{"formula": "orthorhombic LaPt2Al", "sg": "Cmcm, orthorhombic", "xc": "DFT (r2SCAN)", "magnetic moment per formula unit [μB]": 0.00}
{"formula": "tetragonal Ag8In", "sg": "I4/mmm, tetragonal", "xc": "DFT (r2SCAN)", "total spin moment [μB per formula unit]": 0.00}
{"formula": "wurtz-kesterite Ag2ZnSiS4", "xc": "DFT (r2SCAN)", "total spin moment [μB per formula unit]": 0.00}
{"formula": "CoNi2Ir", "sg": "P4/mmm", "xc": "DFT (r2SCAN)", "remark": "another spin order may be lower", "magnetic moment per formula unit [μB]": 4.68}
{"formula": "tetragonal Bi8Cu7RuO8Se8", "sg": "P-4m2, tetragonal", "xc": "DFT (r2SCAN)", "remark": "the magnetic order is undecided", "total spin moment [μB per formula unit]": 3.00}
{"formula": "rhombohedral MgHgO2", "sg": "R-3m, rhombohedral", "xc": "r2SCANh", "magnetic moment [μB/formula unit]": 0.00}
{"formula": "cubic Co3PtAl4", "sg": "Im-3m, cubic", "xc": "r2SCAN+SOC", "remark": "another spin order may be lower", "net moment [μB per formula unit]": 1.91}
{"formula": "orthorhombic MnNi14Zn", "sg": "Amm2, orthorhombic", "xc": "DFT (r2SCAN)", "total spin moment per formula unit [μB]": 13.04}